When CePa2O7 (R-3m) is calculated with r²SCAN+rVV10, the average volume per atom is 13.4 A^3/atom.
We ran r²SCAN+rVV10 on Cs8H3Br4Cl (R-3m) and found that its calculated bandgap is 3.51 eV.
We ran DFT-r2SCAN on BaAg2SiS4 (I222) (remark: without LO-TO splitting) and found that its ω_max(Γ) is 510 cm^-1.
We ran r²SCAN+rVV10 on amorphous 75SiO2–8.7Al2O3–16.3TiO2 (mol%) (remark: a learned potential made the glass) and found that its Cahill–Pohl κ_min at 300 K is 1.0 W/mK, its high-temperature amorphous limit of thermal conductivity (Cahill–Pohl) is 1.2 W/mK, its longitudinal speed of sound is 5.73 km/s and its transverse sound speed cT is 3.37 km/s.
We ran DFT-PBEsol on LaAlSn2 (P-3m1) and found that its resistivity ρ at 300 K is 83.0 uOhm cm.
We ran r²SCAN+rVV10 on the La2CoC (0 0 1) surface (Immm) (terminated by La over CoC) and found that its Δz of surface La (positive away from the slab center) is -0.04 Å.
When CaPbMgCl6 (P-31c) is calculated with r²SCAN+rVV10, the density-of-states mass of conduction electrons is 2.2 m₀, the CB effective density of states at 300 K is 8.4e+19 per cm³, the gap to the next-higher conduction band is 0.00 eV, the effective hole mass is 0.94 m₀, the density-of-states mass md* for holes is 0.89 m₀ and the valence band effective density of states Nv at 300 K is 2.1e+19 per cm³.
We ran r²SCAN+rVV10 with HSE06 band edges on a F substitutional on S (F_S) in BaLaAuSeS2 (Cmcm) (in the growth regime where the defect forms most readily) (remark: further charges may be stable) and found that its E_form at the VBM (q = +1) is 0.83 eV and its E_form at the VBM (q = -1) is 3.75 eV.